Computed values

We ran r²SCAN on Ga1 Ta3 (Cmmm, orthorhombic) and found that its cell volume (Z = 2) is 138.8 Å³. We ran r2SCAN+rVV10 on Hf4 Re1 Ta1 Te4 (Cmmm, orthorhombic) and found that its cell volume (Z = 2) is 464.0 Å³.